In3ScO6 in R3 / SevenNet-l3i5+D3(BJ) (machine-learned potential) / unit-cell volume (hexagonal axes) 381.1 Å³ / number of atoms in the cell 30
Mg2NiN2 in Fmmm / r²SCAN / unit-cell volume (20 atoms) 226.8 Å³
Nb2SnC MAX phase / PBE+D3 / unit-cell volume (8 atoms) 124.2 Å³
BaBiAsO6 in P312 / PBEsol+D3(BJ) / unit-cell volume 139.5 Å³ / number of atoms in the cell 9 / volume per atom 15.50 Å³